Formula, Symmetry, System, Method, Surface electron affinity Eea calculated with a semilocal XC functional [eV]
scandium aluminum oxide (Sc3AlO6), "R-3, rhombohedral", (21-34) surface, r2SCAN, 1.31